optB88-vdW gives BaAu$_{2}$SiSe$_{4}$ in I222 a unit cell volume of 450.9 Å³ and a number of formula units Z of 2.

PET-MAD-S 1.6 (machine-learned potential) gives BaLaS$_{2}$Cl in P4/nmm a unit cell volume (Z = 2) of 293.4 Å³.

DFT-r2SCAN predicts that YMg$_{2}$Al$_{9}$ in R$\bar{3}$m has a unit cell volume (hexagonal axes) of 670.0 Å³ and a number of formula units Z of 3.

DFT-r2SCAN gives YMgCu in C2/m a unit cell volume of 260.6 Å³ and a number of formula units Z of 4.

DFT-r2SCAN predicts that TiTaMn2Ir2Al2 in P-4m2 has a unit cell volume (8 atoms) of 110.4 Å³ and a volume per atom of 13.80 Å³.

DFT-r2SCAN predicts that YCo$_{2}$Ga$_{3}$ in Cmcm has a unit cell volume (Z = 4) of 374.9 Å³.

PET-MAD-S 1.6 (machine-learned potential) predicts that ScZr$_{2}$Au$_{3}$Al$_{3}$ in Amm2 has a unit cell volume (18 atoms) of 331.9 Å³.

DFT-PBE predicts that SnO$_{2}$ in R32 has a unit cell volume (hexagonal axes, 27 atoms) of 725.3 Å³.